- MgVRh2 (Fm-3m): BLYP cell volume 239.3 Å³, number of formula units Z 4